First-principles data

rhombohedral AlC₂N (space group R3m), temperature: 300, grain: 20 by Boltzmann equation in r2SCAN => mean lattice thermal conductivity at 300 K by the Boltzmann equation in r2SCAN 121.74 W/(m K), lattice thermal conductivity in its worst direction at 300 K by the Boltzmann equation in r2SCAN 108.15 W/(m K), ratio of the best direction's lattice thermal conductivity to the worst's at 300 K by the Boltzmann equation in r2SCAN 1.19, mean width of the phonons, as a share of their frequency, at 300 K by the Boltzmann equation in r2SCAN 0.36 %, share of the lattice thermal conductivity that is tunnelling between modes at 300 K by the Boltzmann equation in r2SCAN 0.17 %, mean lattice thermal conductivity in r2SCAN at 300 K in grains of 20 nm 28.9 W/(m K)